| Compound | System | Theory | Association energy ((La_Hf-Y_Hf)^{2-} formed from La_Hf^{-} + Y_Hf^{-}, positive means attraction) [eV] |
|---|---|---|---|
| monoclinic hafnium oxide | Y_Hf-La_Hf pair | HSE06 | -0.15 |